Simulation summary

Compound & Symmetry & Method & Reflectance (450 nm) [%] & Reflectance (550 nm) [%] & Reflectance (633 nm) [%] & Reflectance (650 nm) [%] \\
\hline
hexagonal NbSnTi & No. 194 & r2SCAN meta-GGA & 52 & 52 & 55 & 56 \\
Sc2FeZn3 & R-3m & r2SCAN meta-GGA & 46 & 53 & 57 & 58 \\
rhombohedral Hf$_{2}$PS$_{2}$ & No. 166 & r2SCAN+rVV10 & 25 & 35 & 48 & 47 \\
SrSn4 & Imma & r2SCAN meta-GGA & 72 & 75 & 74 & 74 \\
Pt5GaBi & P4/mmm & r2SCAN meta-GGA & 62 & 66 & 64 & 64 \\
HfPd7Ga2 & I4/mmm & r2SCAN meta-GGA & 59 & 60 & 59 & 59 \\
trigonal AuLi$_{2}$Mg$_{6}$ & No. 164 & r2SCAN meta-GGA & 75 & 76 & 77 & 77 \\
Sc5CuIn4 & P4/mmm & r2SCAN meta-GGA & 51 & 49 & 47 & 47 \\